Computed values

Negative charge carriers (e⁻) in BaAg$_2$SnSe$_2$S$_2$ [C2] was studied in r2SCAN with spin–orbit coupling (remark: The undoped crystal's own electrons and holes change the coefficient by 10 μV/K or more up to 10¹⁸ per cm³ at 900 K, and the second set's often at heavier doping and lower temperature too. Those values hang on the gap, and on giving electrons and holes the same relaxation time. r2SCAN usually makes a gap too narrow. HSE06 gives these bands a gap of 1.14 eV), where its Seebeck coefficient (1e+18 cm⁻³ doping, 600 K) equals -432 μV K⁻¹, its Seebeck coefficient (1e+19 cm⁻³ doping, 600 K) equals -242 μV K⁻¹, its Seebeck coefficient (1e+20 cm⁻³ doping, 600 K) equals -92 μV K⁻¹ and its Seebeck coefficient (1e+21 cm⁻³ doping, 600 K) equals -60 μV K⁻¹.

P-type conduction in cubic germanium monotelluride [Fm$\bar{3}$m] was studied in r2SCAN with spin–orbit coupling (remark: The undoped crystal's own electrons and holes change the coefficient by 10 μV/K or more up to 10¹⁸ per cm³ at 300 K, up to 10¹⁹ at 600 K and up to 10²⁰ at 900 K, and the second set's often at heavier doping and lower temperature too. Those values hang on the gap, and on giving electrons and holes the same relaxation time. r2SCAN can close a real gap. HSE06 gives these bands a gap of 0.29 eV), where its Seebeck coefficient (1e+18 cm⁻³ doping, 600 K) equals 77 μV K⁻¹, its Seebeck coefficient (1e+19 cm⁻³ doping, 600 K) equals 143 μV K⁻¹, its Seebeck coefficient (1e+20 cm⁻³ doping, 600 K) equals 182 μV K⁻¹ and its Seebeck coefficient (1e+21 cm⁻³ doping, 600 K) equals 74 μV K⁻¹.

Electrons in Ba6BiP3 [P21/m] was studied in r2SCAN with spin–orbit coupling (remark: The undoped crystal's own electrons and holes change the coefficient by 10 μV/K or more up to 10¹⁸ per cm³ at 600 K and up to 10¹⁹ at 900 K, and the second set's often at heavier doping and lower temperature too. Those values, of which some even have their sign reversed, hang on the gap, and on giving electrons and holes the same relaxation time. r2SCAN usually makes a gap too narrow. HSE06 gives these bands a gap of 0.78 eV), where its Seebeck coefficient (1e+18 cm⁻³ doping, 600 K) equals -367 μV K⁻¹, its Seebeck coefficient (1e+19 cm⁻³ doping, 600 K) equals -422 μV K⁻¹, its Seebeck coefficient (1e+20 cm⁻³ doping, 600 K) equals -243 μV K⁻¹ and its Seebeck coefficient (1e+21 cm⁻³ doping, 600 K) equals -84 μV K⁻¹.

P-type conduction in SrAlO(BO$_3$) [Pccn] was studied in HSE06 with spin–orbit coupling (remark: The holes are so heavy that they may hop rather than move in bands, which the calculation assumes), where its Seebeck coefficient (1e+18 cm⁻³ doping, 600 K) equals 799 μV K⁻¹, its Seebeck coefficient (1e+19 cm⁻³ doping, 600 K) equals 601 μV K⁻¹, its Seebeck coefficient (1e+20 cm⁻³ doping, 600 K) equals 402 μV K⁻¹ and its Seebeck coefficient (1e+21 cm⁻³ doping, 600 K) equals 202 μV K⁻¹.

P-type conduction in AACH [Pnma] was studied in r2SCAN with spin–orbit coupling (remark: The holes are so heavy that they may hop rather than move in bands, which the calculation assumes), where its Seebeck coefficient (1e+18 cm⁻³ doping, 600 K) equals 777 μV K⁻¹, its Seebeck coefficient (1e+19 cm⁻³ doping, 600 K) equals 579 μV K⁻¹, its Seebeck coefficient (1e+20 cm⁻³ doping, 600 K) equals 381 μV K⁻¹ and its Seebeck coefficient (1e+21 cm⁻³ doping, 600 K) equals 186 μV K⁻¹.

Electrons in Y3ScO6 [R-3] was studied in r2SCAN with spin–orbit coupling, where its Seebeck coefficient (1e+18 cm⁻³ doping, 600 K) equals -579 μV K⁻¹, its Seebeck coefficient (1e+19 cm⁻³ doping, 600 K) equals -384 μV K⁻¹, its Seebeck coefficient (1e+20 cm⁻³ doping, 600 K) equals -216 μV K⁻¹ and its Seebeck coefficient (1e+21 cm⁻³ doping, 600 K) equals -132 μV K⁻¹.

P-type conduction in SiSeS [C2/m] was studied in HSE06 with spin–orbit coupling, where its Seebeck coefficient (1e+18 cm⁻³ doping, 600 K) equals 696 μV K⁻¹, its Seebeck coefficient (1e+19 cm⁻³ doping, 600 K) equals 498 μV K⁻¹, its Seebeck coefficient (1e+20 cm⁻³ doping, 600 K) equals 301 μV K⁻¹ and its Seebeck coefficient (1e+21 cm⁻³ doping, 600 K) equals 117 μV K⁻¹.

Within r2SCAN with spin–orbit coupling, electrons in SbOF3 [P-1] is found to have a Seebeck coefficient (1e+18 cm⁻³ doping, 600 K) of -542 μV K⁻¹, a Seebeck coefficient (1e+19 cm⁻³ doping, 600 K) of -345 μV K⁻¹, a Seebeck coefficient (1e+20 cm⁻³ doping, 600 K) of -162 μV K⁻¹ and a Seebeck coefficient (1e+21 cm⁻³ doping, 600 K) of -45 μV K⁻¹.

Within HSE06 with spin–orbit coupling, negative charge carriers (e⁻) in GeSb$_2$Se$_4$ [R$\bar{3}$m] is found to have a Seebeck coefficient (1e+18 cm⁻³ doping, 600 K) of -288 μV K⁻¹, a Seebeck coefficient (1e+19 cm⁻³ doping, 600 K) of -211 μV K⁻¹ and a Seebeck coefficient (1e+20 cm⁻³ doping, 600 K) of -105 μV K⁻¹.

Holes in CsCOF3 [P21/c] was studied in HSE06 with spin–orbit coupling (remark: The holes are so heavy that they may hop rather than move in bands, which the calculation assumes), where its Seebeck coefficient (1e+18 cm⁻³ doping, 600 K) equals 876 μV K⁻¹, its Seebeck coefficient (1e+19 cm⁻³ doping, 600 K) equals 678 μV K⁻¹, its Seebeck coefficient (1e+20 cm⁻³ doping, 600 K) equals 479 μV K⁻¹ and its Seebeck coefficient (1e+21 cm⁻³ doping, 600 K) equals 281 μV K⁻¹.

Within r2SCAN with spin–orbit coupling, negative charge carriers (e⁻) in lithium hexahydroxoplatinate(IV) [P$\bar{3}$] is found to have a Seebeck coefficient (1e+18 cm⁻³ doping, 600 K) of -754 μV K⁻¹, a Seebeck coefficient (1e+19 cm⁻³ doping, 600 K) of -555 μV K⁻¹, a Seebeck coefficient (1e+20 cm⁻³ doping, 600 K) of -358 μV K⁻¹ and a Seebeck coefficient (1e+21 cm⁻³ doping, 600 K) of -172 μV K⁻¹.

Electrons in TiMo2Se4S2 [P3m1] was studied in r2SCAN with spin–orbit coupling (remark: The undoped crystal's own electrons and holes change the coefficient by 10 μV/K or more up to 10²¹ per cm³ at 300 K, up to 10²¹ at 600 K and up to 10²¹ at 900 K, and the second set's often at heavier doping and lower temperature too. Those values, of which some even have their sign reversed, hang on the overlap, and on giving electrons and holes the same relaxation time. r2SCAN can close a real gap. HSE06 gives these bands a gap of 0.05 eV), where its Seebeck coefficient (1e+21 cm⁻³ doping, 600 K) equals -62 μV K⁻¹.

Within r2SCAN with spin–orbit coupling, holes in MgIn2Te2Se2 [C2] is found to have a Seebeck coefficient (1e+18 cm⁻³ doping, 600 K) of 591 μV K⁻¹, a Seebeck coefficient (1e+19 cm⁻³ doping, 600 K) of 396 μV K⁻¹, a Seebeck coefficient (1e+20 cm⁻³ doping, 600 K) of 222 μV K⁻¹ and a Seebeck coefficient (1e+21 cm⁻³ doping, 600 K) of 101 μV K⁻¹.

Within r2SCAN with spin–orbit coupling, electrons in ZnTiN2 [I-42d] is found to have a Seebeck coefficient (1e+18 cm⁻³ doping, 600 K) of -545 μV K⁻¹, a Seebeck coefficient (1e+19 cm⁻³ doping, 600 K) of -348 μV K⁻¹, a Seebeck coefficient (1e+20 cm⁻³ doping, 600 K) of -164 μV K⁻¹ and a Seebeck coefficient (1e+21 cm⁻³ doping, 600 K) of -46 μV K⁻¹.

Within HSE06 with spin–orbit coupling, p-type conduction in AgCd$_2$GaO$_4$ [I$\bar{4}$2m] is found to have a Seebeck coefficient (1e+18 cm⁻³ doping, 600 K) of 820 μV K⁻¹, a Seebeck coefficient (1e+19 cm⁻³ doping, 600 K) of 622 μV K⁻¹, a Seebeck coefficient (1e+20 cm⁻³ doping, 600 K) of 424 μV K⁻¹ and a Seebeck coefficient (1e+21 cm⁻³ doping, 600 K) of 225 μV K⁻¹.

Within HSE06 with spin–orbit coupling, negative charge carriers (e⁻) in Bi$_3$ScS$_6$ [R$\bar{3}$] is found to have a Seebeck coefficient (1e+18 cm⁻³ doping, 600 K) of -669 μV K⁻¹, a Seebeck coefficient (1e+19 cm⁻³ doping, 600 K) of -471 μV K⁻¹, a Seebeck coefficient (1e+20 cm⁻³ doping, 600 K) of -273 μV K⁻¹ and a Seebeck coefficient (1e+21 cm⁻³ doping, 600 K) of -75 μV K⁻¹.